DFT results

| crystal | space group | method | remark | result |
|---|---|---|---|---|
| orthorhombic In3PAsSb | C222, no. 21 | PET-OMat-S (machine-learned potential) | - | unit-cell volume 737.4 Å³; number of atoms in the cell 24 |
| hexagonal Sc3GaC | P63/mmc, no. 194 | r²SCAN+D3(BJ) | - | unit cell volume (10 atoms) 176.7 Å³; volume per atom 17.67 Å³ |
| Li3MnCl6 | C2 | r²SCAN+U | - | volume of the conventional unit cell (Z = 2) 408.8 Å³; volume per atom 20.44 Å³ |
| monoclinic ordered Sc0.5Al0.5N | C2/m, no. 12 | PET-OMAD-S (machine-learned potential) | - | cell volume V 157.0 Å³; number of atoms in the cell 16 |
| orthorhombic WRuRhPt | Pmmm, no. 47 | r²SCAN-L | - | unit-cell volume (Z = 1) 58.79 Å³ |
| monoclinic ordered Sc3Sb2Se0.5S0.5 | C2, no. 5 | PET-MAD-S 1.6 (machine-learned potential) | - | cell volume 560.7 Å³; number of atoms in the cell 24 |
| tetragonal Sr5Ti4TaN10 | P4/n, no. 85 | r2SCAN meta-GGA | - | cell volume 590.0 Å³; number of formula units Z 2; volume per atom 14.75 Å³ |
| monoclinic Cd3BeS2Te2 | Pm, no. 6 | r2SCAN meta-GGA | - | unit cell volume 215.5 Å³; number of atoms in the cell 8 |
| Ca2Au3Ga | Pmm2 | MS0 | doubtful: it relaxed to a cell whose proportions differ from the given one's by over 8% | unit-cell volume 135.2 Å³; number of formula units Z 1 |
| Cs2RbOsO6 | Fmm2 | r2SCAN meta-GGA | - | volume of the unit cell 789.6 Å³; number of atoms in the cell 40 |
| half-Heusler ScNiSb | F-43m, no. 216 | r2SCAN meta-GGA | - | unit-cell volume 224.5 Å³; number of atoms in the cell 12 |
| trigonal CdZn5Se4TeS | P3, no. 143 | SevenNet-l3i5 (machine-learned potential) | - | unit cell volume 299.5 Å³; number of atoms in the cell 12; volume per atom 24.96 Å³ |
| cubic Cs2LiInCl6 | Fm-3m, no. 225 | GGA-PBEsol | - | cell volume V 1066 Å³; number of formula units Z 4 |
| Ga3Sn2 | R-3m | MACE-MPA-0 (machine-learned potential) | - | cell volume (hexagonal axes, Z = 3) 349.5 Å³; volume per atom 23.30 Å³ |
| orthorhombic PtPd2Cu | Cmmm, no. 65 | HISS | - | unit cell volume 113.9 Å³; number of atoms in the cell 8 |
| cubic Sc2Sn2O7 | Fd-3m, no. 227 | GGA-PBEsol | - | volume of the conventional unit cell 1032 Å³; number of atoms in the cell 88; volume per atom 11.73 Å³ |
| cubic PrPt3 | Pm-3m, no. 221 | r2SCAN meta-GGA | - | volume of the unit cell (4 atoms) 73.96 Å³ |
| monoclinic Ag2TeSeS2 | Cc, no. 9 | r²SCAN+rVV10 | - | volume of the unit cell 561.6 Å³; number of formula units Z 4; volume per atom 23.40 Å³ |
| rhombohedral MgSnN2 | R-3m, no. 166 | HSE06 hybrid DFT | - | volume of the conventional unit cell (hexagonal axes) 133.2 Å³; number of atoms in the cell 12 |
| tetragonal ScPt2Cu | I4/mmm, no. 139 | vdW-DF-cx | - | volume of the unit cell (Z = 2) 120.6 Å³ |
| monoclinic LaYTa2O8 | C2, no. 5 | MACE-MPA-0+D3(BJ) (machine-learned potential) | - | volume of the conventional unit cell 314.0 Å³; number of formula units Z 2; volume per atom 13.08 Å³ |
| monoclinic NaReO(PO4) | C2/c, no. 15 | r2SCAN meta-GGA | - | unit cell volume (Z = 4) 374.4 Å³ |
| monoclinic ordered Ga1.5Al1.5PN2 | Cm, no. 8 | PET-OMat-S (machine-learned potential) | - | unit-cell volume (24 atoms) 330.5 Å³ |
| CsRb4 | C2/m | DFT-LDA | - | unit-cell volume 809.0 Å³; number of formula units Z 2 |